Ag4HF3 (space group Pm-3m, cubic)
functional: PBEsol
unit-cell volume (Z = 1): 110.2 Å³

Al6P4SbAs (space group C222)
functional: r2SCAN
unit cell volume (24 atoms): 533.7 Å³

Zr2PtCo3Si4 (space group P-4m2, tetragonal)
functional: MACE-MPA-0 (machine-learned potential)
conventional cell volume (Z = 1): 142.0 Å³
volume per atom: 14.20 Å³

LiC8 (space group P6/mmm, hexagonal)
functional: r2SCAN
volume of the unit cell (Z = 1): 78.39 Å³
volume per atom: 8.710 Å³

V2Mn (space group I4/mmm, tetragonal)
functional: r2SCAN
conventional cell volume (Z = 2): 72.76 Å³

L12-ordered Fe3Pt
functional: PBEsol
cell volume V (Z = 1): 49.54 Å³

Hf4O5N2 (space group I4cm, tetragonal)
functional: r2SCAN
unit cell volume (Z = 8): 1026 Å³

BaZrTi2O7 (space group C2)
functional: r²SCAN-L
unit cell volume (22 atoms): 336.9 Å³

BaCaZr2O6 (space group I-42m, tetragonal)
functional: MS2
unit cell volume: 278.2 Å³
number of formula units Z: 2

Ni3TiO5 (space group P3, trigonal)
functional: r²SCAN+U
unit cell volume: 262.2 Å³
number of atoms in the cell: 27

ZnCdHg3STe4 (space group Cm, monoclinic)
functional: r²SCAN+D3(BJ)-ATM
cell volume: 629.3 Å³
number of formula units Z: 2

HfMnFe6Al4 (space group C2/m, monoclinic)
functional: PBEsol
volume of the unit cell: 286.0 Å³
number of formula units Z: 2
volume per atom: 11.91 Å³

YI3 (space group R-3)
functional: r²SCAN+D4
unit cell volume (hexagonal axes): 1044 Å³
number of formula units Z: 6

RbBrF4 (space group Amm2, orthorhombic)
functional: r2SCAN
unit-cell volume: 256.4 Å³
number of formula units Z: 2

FeNb2S4 (space group Cc, monoclinic)
functional: r²SCAN+rVV10
conventional cell volume (Z = 4): 478.5 Å³

Ca2IrRh3 (space group R-3m, rhombohedral)
functional: PET-OMAD-S (machine-learned potential)
unit cell volume (hexagonal axes, 18 atoms): 310.5 Å³